First-principles data

Task: estimate the r²SCAN result for ErCoGe (P4/nmm) (remark: 4f moments left out).
Answer: net magnetic moment 0.00 μB per formula unit

Q: What does PBEsol give for VTe5 (Cmcm) (remark: other calculations of this phase find no net moment)?
A: The net magnetic moment is 0.96 μB per formula unit.

Task: estimate the r²SCAN result for AlNbO3 (#2).
Answer: net magnetic moment 0.00 μB per formula unit

Task: estimate the r²SCAN result for SrAu2In2 (#62).
Answer: net magnetic moment 0.00 μB per formula unit